Calculated properties

[HSE06] Ca3FeScSi3O12 (Ia-3): computed electronic band gap = 4.1 eV
[r2SCAN] La2Co2Te (P6_3/mmc): d ln μ/d ln V of the magnetic moment μ = 1.27, modulus of hydrostatic compression = 67.8 GPa
[an optimally tuned hybrid (PBE-based)] Al2SiO5 (Cc): computed energy difference ΔE_g between the smallest direct and fundamental band gaps using the optimally tuned (OT) hybrid = 0.00 eV, tuned short-range Hartree–Fock exchange fraction = 36.1 %, spatial spread of the Wannier orbital on which the hybrid functional is tuned = 0.78 Å²
[r2SCAN+rVV10 shifted to the HSE06 gap] Rb6BaI8 (Fm-3m): n_∞ = 1.70, high-frequency dielectric constant = 2.89, index of refraction n for 589 nm light = 1.74, Abbe number = 26, optical absorption edge at 1 μm⁻¹ (direct transitions only) = 5.07 eV, computed onset–gap separation (E_onset − E_gap) = 0.01 eV
[OFR2] Mo2Ir3Zn (P4/mmm): atomic volume = 14 Å³ per atom
[r2SCAN+D3(BJ)] WMo3SSe7 (P3m1), at p = 4.5 GPa (remark: without LO-TO splitting): highest Γ-point phonon frequency = 450 cm^-1
[PBEsol] Y2TiNbGe2 (P-4m2): incompressibility = 101 GPa
[r2SCAN+rVV10] RbAuZrS3 (P2_1/m): Rb quadrupolar asymmetry parameter η_Q = 1, Rb NQCC (absolute value) = 14.4 MHz, highest NQR transition frequency for Rb = 8.33 MHz, electric field gradient V_zz at Zr = 4.55 ×10²¹ V/m², Zr quadrupolar asymmetry parameter η_Q = 0.88
[r2SCAN with HSE06 band edges] beta-MgMoO4 (C2/m), Cl on O's site, site 8j at 0.14 0.36 0.61: ZPL (h⁺ capture at q = 0) = 3.34 eV, Franck–Condon relaxation energy on hole trapping by the 0 charge state = 0.87 eV, average vibrational quantum for hole capture by a center of charge 0 = 81 meV, HR factor S, lower limit (h⁺ capture, charge state 0) = 10.7, classical barrier height E_b for nonradiative h⁺ capture at q = 0 = 1.76 eV, vertical emission energy for radiative hole capture by the 0 state = 2.47 eV
[r2SCAN] Mn2Ni3P (R-3m) (remark: metallic, and in good metals electrons carry most of the heat): Pugh's ratio B/G = 1.65, v_l = 6.40 km s⁻¹, shear-wave speed c_s = 3.70 km s⁻¹, average speed of sound = 4.11 km s⁻¹, Debye temperature = 538 K, κ_L,min = 1.5 W/(m·K)
[HSE06] Cs4Os2OCl10 (Pbca): computed electronic band gap = 1.8 eV
[HSE06] NaHgAsO4 (Cmcm): computed electronic band gap = 3.0 eV
[r2SCAN] MnxGa1−xPd2 (x = 0.5) (Pnma), chemically disordered alloy: mixing energy per atom (ΔE_mix) = 16.3 meV atom⁻¹, mixing enthalpy interaction parameter = 0.196 eV per shared site, mass density = 10.34 g/cm^3, unit-cell volume increase over the Vegard value = 0.0 %
[r2SCAN] Ti4PtBi2 (I4/mcm): Ti 3d projected DOS at the Fermi level (states/eV per Ti atom) = 0.79, Pt 5d projected DOS at the Fermi level (states/eV per Pt atom) = 0.23, Bi 6s projected DOS at the Fermi level (states/eV per Bi atom) = 0.006, Bi 6p projected DOS at the Fermi level (states/eV per Bi atom) = 0.088
[Boltzmann equation in r2SCAN+U] MgVO3 (Cmcm): κ_C/(κ_P + κ_C) at room temperature (r2SCAN+U phonon BTE) = 2.65 %, average phonon linewidth-to-frequency ratio at room temperature from the Boltzmann transport equation with r2SCAN+U = 1.66 %
[r2SCAN] Th3Si4 (001) surface (Immm): work function φ = 2.6 eV
[r2SCAN shifted to the HSE06 gap + SOC] NaPb2YBr8 (P2/m): n_∞ = 2.04, high-frequency dielectric constant = 4.17, index of refraction n for 589 nm light = 2.14, Δn(λ → ∞) = 0.021, optical anisotropy Δn (589 nm) = 0.022, Abbe number = 13
[r2SCAN+rVV10] FePt(101)/SrMg2As2(10-11) junction (remark: this method failed a lab check: work of separation): work of interfacial separation = 1.27 J/m2
[r2SCAN+rVV10 with HSE06 band edges] TlF3(010)/hexagonal MoTe2(0001) stack: valence band discontinuity ΔE_v (positive if higher in the film) = -3.23 eV, conduction band discontinuity ΔE_c (positive if higher in the film) = -1.20 eV
[r2SCAN] CaYNb2O7 (Imma): average Bader volume per Ca atom = 11.8 Å³, average Bader volume per Y atom = 12.5 Å³, average Bader volume per Nb atom = 9.7 Å³, average Bader volume per O atom = 13.6 Å³
[PBEsol] Cu2InSn (Cmmm): lowest Γ-point phonon frequency excluding acoustic modes (imaginary reported as negative) = -37.20 cm^-1
[r2SCAN+rVV10 with HSE06 band edges] chalcopyrite AgInTe2, Sn atom occupying an In lattice site (Sn(In)), under the most favorable growth conditions for the defect: formation energy at the VBM for charge state +1 = 0.01 eV, formation energy at the VBM for charge state 0 = 0.80 eV, formation energy at the VBM for charge state -1 = 1.92 eV
[r2SCAN+U] Rb2GeTe3O12 (R-3m), non-spin-polarized: E_f = -1.5 eV atom⁻¹
[PBEsol] Rb2CuAuO4 (Amm2): atomic volume = 21 Å³ per atom
[r2SCAN] V4Mn3Rh (P4/mmm): μ_V = 1.91 Bohr magnetons, μ_Rh = -0.17 Bohr magnetons
[r2SCAN+U] NaCr3O8 (C2/m): electron effective mass m* = 4.50 m0
[HSE06] ZrNbAlC (P-3m1): atomic volume = 16 Å³ per atom
[r2SCAN+rVV10] Cs3Sc2CrTe6 (C2/m): electron effective mass m* = 1.70 m0
[r2SCAN] V3GaN (Pm-3m): V 3d projected DOS at the Fermi level (states/eV per V atom) = 1.04, Ga 4s projected DOS at the Fermi level (states/eV per Ga atom) = 0.010, Ga 4p projected DOS at the Fermi level (states/eV per Ga atom) = 0.17, N 2p projected DOS at the Fermi level (states/eV per N atom) = 0.084
[r2SCAN] AlCr3VS8 (R3m): shear modulus = 40.9 GPa, Young's modulus of elasticity = 102 GPa, ν = 0.25, mass density = 3.43 g/cm^3, modulus of hydrostatic compression = 68.4 GPa, elastic anisotropy index Aᵁ = 0.22
[r2SCAN] Hg (P6/mmm): dominant Raman mode frequency = 60 cm^-1
[HSE06] FeV2Se4 (Cm): computed electronic band gap = 0.5 eV